B₂S₆SnSr [R3̄], 300 K | DFT-r2SCAN | cubic force at classical thermal amplitudes (% of harmonic) 18 | % of heat-carrying phonon scattering from 4ph processes 22 | percent of lattice heat conduction due to interband phonon tunneling 15
Fe₄MnTa₅ [P4/mmm] | r2SCAN+SOC | magnetocrystalline anisotropy coefficient 1.51 MJ/m³ | MCA energy 0.34 meV per magnetic atom | μ₀H_K 12 T | magnetic hardness parameter 4.31 | upper bound on (BH)_max 20 kJ/m³ | spin-only magnetisation 0.32 T
CrRuZn [I4mm] | DFT-r2SCAN | reflectance (λ = 450 nm) 60 % | reflectance (λ = 550 nm) 59 % | reflectance (λ = 633 nm) 58 % | reflectance (λ = 650 nm) 57 %
dinickel phosphide (Ni₂P) [Fm3̄m] | DFT-r2SCAN | imaginary part of the dielectric constant due to interband transitions at 0.5 eV 37 | imaginary part of the dielectric constant due to interband transitions at 0.75 eV 14 | imaginary part of the dielectric constant due to interband transitions at 1 eV 8.7 | imaginary part of the dielectric constant due to interband transitions at 1.25 eV 8.9 | imaginary part of the dielectric constant due to interband transitions at 1.5 eV 9.1 | imaginary part of the dielectric constant due to interband transitions at 2 eV 7.6
AlGaSe₅Sr₂ [Cmc2₁], magnesium on the gallium site (Mg_Ga), Δμ at the growth limit of lowest defect ΔH_f | r2SCAN+rVV10 with HSE06 band edges (remark: further charges may be stable) | E_form (E_F at midgap) 0.43 eV
magnesium disulfate (MgS₂O₇) [P1̄] | DFT-r2SCAN | DOS effective mass m_d* of the conduction band 0.63 mₑ | effective density of states in the conduction band at 300 K 1.3e+19 cm⁻³ | energy distance from the lowest conduction band to the next 0.91 eV | effective mass of holes 15 mₑ | hole density-of-states effective mass 13 mₑ | valence band effective density of states N_v at 300 K 1.1e+21 cm⁻³
In₂Li₃O₆Sc [C2/m] | DFT-r2SCAN | ΔE_f -2.33 eV per atom
Li₃Pb₂S₆U [C2/m] | DFT-r2SCAN | n(Pb 6s) per atom summed over filled states 1.9 | DOS-weighted average of E − E_VBM over occupied Pb 6s states -6.57 eV | n(Pb 6p) per atom summed over filled states 1.5 | n(U 6d) per atom summed over filled states 2.7 | n(U 5f) per atom summed over filled states 2.8 | DOS-weighted average of E − E_VBM over occupied U 5f states -0.93 eV
MgNb₅O₈ [P4/m] | DFT-r2SCAN | free-carrier plasma energy without interband screening 2.41 eV | smallest principal Drude plasma energy ħω_p 2.24 eV | energy of the lowest plasmon mode 3.11 eV | threshold photon energy ħω_ib for interband absorption 0.41 eV | width of the transparent window on the high-energy side of the plasmon 0.00 eV | percentage of solar radiation absorbed by an opaque slab 65 %
BiGaO₆Te [P312], gallium-on-bismuth antisite (Ga_Bi) | r2SCAN with HSE06 band edges | ZPL for capture of a valence-band hole (initial charge state -1) 2.74 eV | reorganisation energy λ for hole capture by a centre of charge -1 0.98 eV | mean phonon energy ħω for hole capture at q = -1 60 meV | lower limit on the Huang–Rhys factor for hole capture by a center of charge -1 16.3 | classical barrier for nonradiative hole capture in charge state -1 0.79 eV | photoluminescence peak energy for radiative recombination of a valence-band hole with the defect in charge state -1 1.76 eV
BiCaLaTe [R3m] | r2SCAN+rVV10 | average net Bader charge per Ca atom 1.44 e | average net Bader charge per La atom 1.63 e | average net Bader charge per Bi atom -1.68 e | average net Bader charge per Te atom -1.39 e
Cs₃Pt [Pnma] | DFT-r2SCAN | density 4.70 g/cm3 | energy above the lowest-energy combination of other phases 113 meV per atom | E_coh per atom 1.93 eV per atom | electronic DOS g(E_F) 0.67 per eV per atom
ZrCoNiAl [F-43m] | DFT-r2SCAN | plasma frequency 3.26 eV | rms Fermi velocity ⟨v_F²⟩^(1/2) 5.70 ×10⁵ m/s | λ × ρ_0 27.4 ×10⁻¹⁶ Ω m² | spin polarization of the current 100 %
Cu(111) on V2C(110) (ζ-Fe2N structure) | r2SCAN+rVV10 | W_sep 3.24 J m⁻² | adhesion energy W_ad (capped at twice the metal's surface energy) 3.24 J m⁻² | contact angle 41.7 degrees | interface distance d_int 1.75 angstrom
Au₈YZn₄ [I4/mmm] | DFT-r2SCAN | average imaginary part of the interband relative permittivity (800–2500 nm) 53
Ruddlesden-Popper Sr3Fe2O6 [I4/mmm] | r2SCAN+U | maximum sphere-projected spin moment 3.73 μB
PtZn₃Zr₄ [Pmm2] | DFT-r2SCAN | free-carrier plasma energy without interband screening 3.06 eV | smallest principal Drude plasma energy ħω_p 1.80 eV | energy of the lowest plasmon mode 14.96 eV | plasmonic quality factor −ε_1/ε_2 at 633 nm 0.16 | percentage of solar radiation absorbed by an opaque slab 43 % | daylight transmission at 10 nm thickness 33 %
Cu₄InLu [F4̄3m], under biaxial strain of +3.6% in the (001) plane | DFT-r2SCAN | lowest optical phonon frequency at Γ (imaginary shown as negative) 98.68 1/cm
AlCaGaNi₂ [I4̄m2] | PBEsol+DMFT | maximum long-time d-shell magnetic moment in the paramagnetic phase 0.043 μB | maximum equal-time d-shell moment 0.954 μB | quasi-particle mass in units of the bare band mass 1.167
marcasite LiO2 [Pnnm] | r2SCAN+rVV10 | density 2.45 g/cm3 | energy above the lowest-energy combination of other phases 29 meV per atom | E_coh per atom 3.46 eV per atom
post-titanite CaGe₂O₅, potassium on the calcium site (K_Ca), site fraction 1/4 | DFT-PBEsol | net spin magnetic moment per cell 1 μB | maximum site-projected spin moment 0.109 μB
C₂N₃Ta₄V [P3m1] | DFT (LDA) | mean density of states in a window of roughly ±0.2 eV centred on E_F 0.469 states/eV per atom
Ir₅RhY₆ [Cmmm] | DFT-r2SCAN | density 11.1 g/cm3
In2Se3-oct on MoTe2 | r2SCAN+rVV10 (remark: unreliable, as it has next to no gap) | interlayer binding energy 15.78 meV Å⁻² | vertical distance between the layers 3.647 angstrom | interface dipole energy 0.562 eV
CuIn₃Pd₂Sc₃ [P6̄2m] | DFT-r2SCAN | n(In 5s) per atom summed over filled states 1.2 | occupied In 5s band center relative to the Fermi level -5.91 eV | n(In 5p) per atom summed over filled states 2.6 | occupied In 5p band center relative to the Fermi level -2.63 eV
La5SbP4 [C2/m] | r2SCAN+rVV10 | B/G 1.64 | longitudinal sound velocity 4.93 km s⁻¹ | transverse elastic wave velocity v_t 2.85 km s⁻¹ | Debye sound velocity v_D 3.17 km s⁻¹ | Θ_D 307 K | minimum lattice thermal conductivity 0.63 W/(m K)
AgBS₂ [I4̄2d] | DFT-r2SCAN | high-frequency relative permittivity 7.04 | ε_0 − ε_∞ 2.34 | refr. index 2.65 | n_max − n_min 0.121 | below-bandgap Fresnel reflectance 0.205 | electronic polarizability 10.3 Å³ per formula unit
Zn₀.₅Mg₀.₅SiP₂ [I4̄2d], randomly mixed alloy | DFT-HSE06 | calculated energy gap including spin-orbit interaction 2.01 eV | calculated bowing constant of the band gap -0.07 eV
Al₂Ni₅Zr [I4/mmm] | DFT-r2SCAN | reflectance (λ = 450 nm) 55 % | reflectance (λ = 550 nm) 61 % | reflectance (λ = 633 nm) 60 % | reflectance (λ = 650 nm) 59 %
AsMgPSn [I2₁2₁2₁] | r2SCAN+SOC | intrinsic thermopower at 900 K with a scattering rate proportional to the density of states -759 μV K⁻¹
LaSc4Pd5 [P4/mmm], pair: La Sc | a learned potential | lowest two-atom swap energy from a machine-learned potential (MLIP-relaxed cells, no DFT relaxation) 0.79 eV | energy above the parent crystal of the most favorable other chemical ordering, from a machine-learning interatomic potential in cells optimized by it and not by DFT (smallest cells, or any if clearly below the parent) 11 meV per atom
AgBaCu [I4̄m2] | DFT-r2SCAN | plasma frequency 3.49 eV | rms Fermi velocity ⟨v_F²⟩^(1/2) 5.09 ×10⁵ m/s | λ × ρ_0 22.8 ×10⁻¹⁶ Ω m² | lowest free-carrier plasma energy 3.07 eV | Drude plasma energy (maximum over directions) 4.20 eV | ρλ product along the best axis 15.7 ×10⁻¹⁶ Ω m²